1. ordered Si0.5Sn0.5 (C2/c, monoclinic): HSE average distance d_avg from Sn to the 4 nearest atoms 2.705 Å